[r²SCAN+rVV10] In2GeTe6 (space group C2/c): shortest Ge–Te bond length = 2.59 Å, shortest In–Te bond length = 2.77 Å, NN Te–Te separation = 2.78 Å
[r²SCAN] Ta4Rh5Sb5 (space group I-4): shortest Ta–Rh bond length = 2.57 Å, shortest Rh–Sb bond length = 2.60 Å
[r²SCAN+U+rVV10] NaFe2(SO3)2(OH)·H2O (space group #2): shortest H–O bond length = 0.98 Å, shortest S–O bond length = 1.52 Å, shortest Fe–O bond length = 2.04 Å, shortest Na–O bond length = 2.36 Å
[r²SCAN] TiMo3Mn2B4 (space group Amm2): NN B–B separation = 1.80 Å, shortest Mn–B bond length = 2.33 Å, shortest Mo–B bond length = 2.33 Å, shortest Ti–B bond length = 2.34 Å
[r²SCAN] Rb2LaPuO6 (space group Fm-3m): shortest Pu–O bond length = 2.01 Å, shortest La–O bond length = 2.40 Å, shortest Rb–O bond length = 3.12 Å
[r²SCAN+rVV10] Rb5AsS4Cl2 (space group Amm2): shortest As–S bond length = 2.17 Å, shortest Rb–S bond length = 3.21 Å, shortest Rb–Cl bond length = 3.25 Å
[r²SCAN] ordered K0.5Na0.5LiSO4 (space group #19): shortest S–O bond length = 1.48 Å, shortest Li–O bond length = 1.89 Å, shortest Na–O bond length = 2.39 Å, shortest K–O bond length = 2.69 Å
[r²SCAN] YMgZnAl (space group #216): shortest Mg–Zn bond length = 2.98 Å, shortest Y–Al bond length = 2.98 Å, shortest Y–Zn bond length = 2.98 Å